DFT results

Compound & Space group & Theory & Result \\
\hline
Ca16PdSn15O48 & R3 & B3LYP & unit cell volume (hexagonal axes) 3274 Å³; number of formula units Z 3 \\
Ti3V2Si3 & P63/mcm & optB88-vdW & unit cell volume (Z = 2) 231.3 Å³ \\
Fe4Ag3Pt2 & Imm2 & PET-OMat-S (machine-learned potential) & unit cell volume 266.3 Å³; number of formula units Z 2 \\
RbPb2Br5 & I4/mcm & PBE+D3 & conventional cell volume (32 atoms) 1029 Å³; volume per atom 32.15 Å³ \\
Ga5As3Sb2 & Cm & DFT-PBEsol & cell volume V 498.4 Å³; number of atoms in the cell 20 \\
Ta2AgAl & I4/mmm & DFT (LDA) & volume of the unit cell (8 atoms) 129.6 Å³ \\
CuAgHgGeSe3Te & P1 & PET-OMAD-S (machine-learned potential) & conventional cell volume (Z = 1) 203.6 Å³ \\
Zn4AlGa3P4O4 & P1 & MACE-MPA-0 (machine-learned potential) & conventional cell volume 253.8 Å³; number of formula units Z 1 \\